Calculated properties

crystal	space group	case	theory	median free path (heat carriers) [nm]	median speed (heat carriers) [km/s]	median lifetime (heat carriers) [ps]
Ba2V2O7	P-1	at 300 K	r²SCAN	12	1.9	5.1
Mn₃O₈Sn	P6₃mc	at 600 K	r2SCAN+U	58	3.5	17
N₂Sn	Pa-3	at 600 K	r²SCAN	90	4.3	19
Cl₇CsTi₂	P2₁/m	at 300 K	r2SCAN+U+rVV10	7.5	1.6	5.2
ErNaS₂	R-3m	at 300 K	r²SCAN	20	2.3	9.2
Sc2S3-type Lu₂Se₃	-	at 600 K	r2SCAN+rVV10	31	1.8	14
CuS₇SnY₃	P6₃	at 600 K	r²SCAN	11	2.2	4.3
As₁₂CeRu₄	Im-3	at 600 K	r²SCAN	19	2.7	6.1
AlLa₂S₆Sc	P2₁/c	at 300 K	r²SCAN	27	2.6	9.8
NaCl-type NTm	-	at 300 K	r²SCAN	39	2.8	15
gamma-B	-	at 300 K	r²SCAN	170	9.0	16
pyrite-type F₂Mg	-	at 600 K	r²SCAN	3.4	3.3	1.2
InSiTe3	C2/m	at 600 K	r2SCAN+rVV10	25	2.0	12
La₄MnO₁₃Si₃	P6₃	at 600 K	r2SCAN+U	8.3	2.8	2.9
Fe₂LiN₃Sr₂	C2/c	at 300 K	r²SCAN	28	2.9	9.3
GdO₈P₂V	C2	at 300 K	r2SCAN+U	19	2.9	5.6
AlCNb₂ MAX phase	-	at 300 K	r²SCAN	62	2.9	23
MgCdS2	P3m1	at 300 K	r²SCAN	77	2.2	39
CsS₄SiTb	P2₁2₁2₁	at 300 K	r2SCAN+rVV10	14	1.6	9.3
HfLa₂O₅	Pnma	at 300 K	r²SCAN	12	2.7	5.1
O₄SiZn₂-III	Pnma	at 300 K	r²SCAN	120	2.8	39
ZnInGaTe4	I-4	at 600 K	r2SCAN+rVV10	35	1.6	20
rock-salt BaTe	-	at 300 K	r2SCAN+rVV10	39	1.8	16
CdZn4Te5	P3m1	at 300 K	r2SCAN+rVV10	91	1.7	51
B₃O₉ScSr₃	R-3	at 600 K	r²SCAN	5.8	3.0	1.8
AgAuS₄	P2/c	at 300 K	r²SCAN	46	1.7	25
Be₂O₄Si	R-3	at 600 K	r²SCAN	54	5.5	10
Sr2CoWO6	P21/c	at 600 K	r2SCAN+U	9.1	2.7	3.3
FeSiW	F-43m	at 300 K	r²SCAN	160	3.3	41
In₆O₉PtSi₂	Fm-3m	at 600 K	r²SCAN	13	2.7	4.3
double perovskite Ca₂CrO₆Ta	-	at 300 K	r2SCAN+U	51	3.6	11
AsCaSeY	R3m	at 300 K	r2SCAN+rVV10	35	2.2	16